DFT results

We ran r²SCAN on LaPdTl in No. 189 and found that its volume of the unit cell is 221.7 Å³, its number of atoms in the cell is 9 and its volume per atom is 24.63 Å³.
When LiYSiO4 in No. 62 is calculated with r²SCAN, the volume of the unit cell (Z = 4) is 334.6 Å³ and the volume per atom is 11.95 Å³.
When Ta2NbAu in No. 123 is calculated with HSE06, the cell volume V is 70.92 Å³ and the number of atoms in the cell is 4.
When Li3Sb in No. 225 is calculated with r²SCAN, the cell volume V (Z = 4) is 278.7 Å³ and the volume per atom is 17.42 Å³.
We ran LDA on Ti3TaCo12 in No. 166 and found that its unit cell volume (hexagonal axes) is 516.6 Å³, its number of atoms in the cell is 48 and its volume per atom is 10.76 Å³.
When CdSc2In in No. 12 is calculated with r²SCAN+D3(BJ)-ATM, the conventional cell volume is 174.0 Å³ and the number of atoms in the cell is 8.
When MnO2 in No. 10 is calculated with r²SCAN+U, the unit cell volume (24 atoms) is 248.6 Å³.
When Sr2N2Cl in No. 15 is calculated with HSE06, the conventional cell volume is 400.4 Å³ and the number of atoms in the cell is 20.
We ran SevenNet-0 (machine-learned potential) on Mn4Fe3NiGe4 in No. 44 and found that its volume of the conventional unit cell (24 atoms) is 299.2 Å³ and its volume per atom is 12.47 Å³.
We ran GFN1-xTB (tight binding) on CSi9 in No. 44 and found that its volume of the conventional unit cell is 388.1 Å³, its number of atoms in the cell is 20 and its volume per atom is 19.40 Å³.
We ran HSE06 on Sr3Lu(BO3)3 in No. 148 and found that its volume of the unit cell (hexagonal axes) is 1242 Å³, its number of formula units Z is 6 and its volume per atom is 12.94 Å³.
When Ge2N2O in No. 44 is calculated with PBE, the unit-cell volume is 143.3 Å³ and the number of atoms in the cell is 10.
When Li2BeO2 in No. 122 is calculated with r²SCAN, the unit cell volume is 154.6 Å³ and the number of atoms in the cell is 20.
When GeI4 in No. 121 is calculated with r²SCAN+D3(BJ), the volume of the unit cell is 439.4 Å³, the number of formula units Z is 2 and the volume per atom is 43.94 Å³.
When PbCu2MoO6 in No. 61 is calculated with r²SCAN+U, the volume of the conventional unit cell is 1117 Å³, the number of formula units Z is 8 and the volume per atom is 13.96 Å³.
When NaBiGe2P4 in No. 82 is calculated with PBE, the unit-cell volume (Z = 2) is 385.7 Å³.
We ran PET-OMat-S (machine-learned potential) on tetragonal SrC2 in No. 139 and found that its unit-cell volume (6 atoms) is 115.5 Å³.
When VPbO2 in R-3m is calculated with BEEF-vdW, the unit-cell volume (hexagonal axes, Z = 3) is 181.3 Å³ and the volume per atom is 15.11 Å³.
When ordered HgS0.8Te0.2 in No. 119 is calculated with MACE-MPA-0 (machine-learned potential), the cell volume V is 579.9 Å³ and the number of atoms in the cell is 20.
We ran r²SCAN on Cu2ZnSiSSe3 in No. 1 and found that its conventional cell volume (8 atoms) is 162.3 Å³ and its volume per atom is 20.28 Å³.
We ran r²SCAN on ordered Cs0.5Rb0.5PbCl1.5I0.5Br in No. 25 and found that its unit-cell volume (10 atoms) is 405.4 Å³.
When CaAu4Hg2 in No. 139 is calculated with PET-OMAD-S (machine-learned potential), the cell volume V (Z = 2) is 280.9 Å³.
When Ba2Co3O8 in R-3m is calculated with r²SCAN, the conventional cell volume (hexagonal axes, 39 atoms) is 514.8 Å³ and the volume per atom is 13.20 Å³.
When Sc2Ir2Al in No. 71 is calculated with r²SCAN, the unit cell volume is 176.9 Å³ and the number of formula units Z is 2.